We ran DFT (r2SCAN) on Ca8Au3As2 [Cmmm] and found that its CIELAB lightness L* is 59, its a* is 10, its b* (CIELAB color) is 2 and its chroma C* is 11. When a substitutional lutetium impurity at the yttrium site (Lu(Y)) in Y2Co3ZnGe4 [C222] (1 in 6) is calculated with DFT-PBEsol, the electronic density of states near the Fermi level (within about 0.4 eV) is 0.701 states/eV per atom, the degree of spin polarisation around EF is -10.00 % and the largest on-site spin moment is 0.570 μB. We ran DFT (r2SCAN) on Mg2TaN3 [C2/c] and found that its atomic volume is 12.2 Å³ per atom. We ran DFT (r2SCAN) on MgIn4Sn [P-6m2] and found that its In 5s orbital occupancy per atom is 1.4, its barycentre of the filled part of the In 5s band referenced to the Fermi energy is -4.60 eV, its In 5p orbital occupancy per atom is 1.9, its barycentre of the filled part of the In 5p band referenced to the Fermi energy is -3.53 eV, its Sn 5s orbital occupancy per atom is 1.6 and its barycentre of the filled part of the Sn 5s band referenced to the Fermi energy is -6.47 eV. When KAc2NbO6 [C2/m] is calculated with r²SCAN shifted to the HSE06 gap, the photon energy at which the direct absorption coefficient reaches 1 μm⁻¹ is 5.41 eV, the calculated energy difference ΔE (absorption onset minus band gap) is 0.22 eV, the photon energy at which the direct absorption coefficient reaches 10 μm⁻¹ is 5.66 eV, the direct absorption coefficient at 589 nm is 0.00 per μm and the ideal solar conversion efficiency of a 0.5 micron thick PV cell without phonon-assisted absorption is 0.0 %. We ran SOGGA on ordered Ga0.625Al0.375P [Amm2] (-1% uniaxial strain along [001]) and found that its strain-induced change in total energy is 0.591 meV per atom and its uniaxial stress (tension positive) is -0.880 GPa. We ran r²SCAN+rVV10 on RbPuSnS3 [P21/m] and found that its net magnetization is 0.32 T. When Ba2PdBi5 [I4mm] is calculated with r²SCAN+rVV10, the plasma frequency ωp is 3.77 eV, the root-mean-square Fermi velocity is 6.72 ×10⁵ m/s, the figure of merit ρ0λ is 25.0 ×10⁻¹⁶ Ω m², the minimum unscreened plasma frequency is 3.04 eV, the maximum plasma frequency is 4.08 eV and the ρλ along the most favorable axis is 21.8 ×10⁻¹⁶ Ω m². When LaNi4Pt [Cmmm] is calculated with DFT (r2SCAN), the imaginary part of the dielectric constant due to interband transitions at 3 eV is 13 and the imaginary part of the dielectric constant due to interband transitions at 5 eV is 7.0. When BaAgSn [Imm2] is calculated with DFT (r2SCAN), the shear modulus G is 23.9 GPa, the Young modulus is 59.9 GPa, the Poisson's ratio σ is 0.25, the theoretical density is 6.68 g cm⁻³, the bulk modulus B is 40.1 GPa and the AU is 0.29. When electrons in argyrodite Li6O(PO4)Cl is calculated with HSE06 + spin-orbit coupling, the maximum PF/τ at 300 K is 3.1 ×10¹⁰ W/(m K² s), the maximum PF/τ at 600 K is 8.7 ×10¹⁰ W/(m K² s) and the maximum PF/τ at 900 K is 16 ×10¹⁰ W/(m K² s). When AcSCl [F-43m] (+1% biaxial strain in the (111) plane, other dimensions held) is calculated with DFT-PBEsol, the lowest optical-branch frequency at the BZ center (negative for an imaginary mode) is 149.9 cm⁻¹, the average ε∞ is 4.809, the n∞ (orientational average) is 2.193 and the birefringence n∥ − n⊥ relative to the optic axis is -0.001. We ran DFT (r2SCAN) on zinc thioaluminate [Pm] and found that its electron effective mass mn* (density of states) is 0.30 m₀, its conduction band effective density of states Nc at 300 K is 4.2e+18 cm^-3, its E_CB2 − E_CB1 is 0.35 eV, its hole effective mass is 1.3 m₀, its effective hole mass for density of states calculations is 3.1 m₀ and its Nv at 300 K is 1.4e+20 cm^-3. When Ga on Zr's site in monoclinic ZrO2 [P21/c] is calculated with hybrid DFT (HSE06) (remark: further charges may be stable), the charge-state transition level (+1/-1) referenced to the VBM is 1.18 eV and the charge-state transition level (+1/-1) under the CBM is 4.08 eV. We ran r²SCAN+U+rVV10 on CsPbCrCl6 [P312] and found that its E_hull is 86 meV per atom, its theoretical density is 3.29 g cm⁻³ and its energy of formation including the spin-orbit interaction is -1.533 eV/atom. When Al2Te5 [I4/m] is calculated with r²SCAN+rVV10, the me* is 0.64 m₀.